Simulation summary

Calculations on TiTaHf2O8 [C222] with optPBE-vdW yield a mean density of states in a window of roughly ±0.4 eV centred on EF of 0.334 states/eV per atom, a spin polarization near the Fermi level of 66.93 % and a maximum atom-resolved spin moment of 0.754 μB.
Calculations on MgGaAlSe2TeS [P1] (P1 order with 67% unlike pairs) with PET-MAD-S 1.6 (machine-learned potential) yield an E_rel (reference: P1 ordering, 100% unlike pairs) of 1.547 meV atom⁻¹.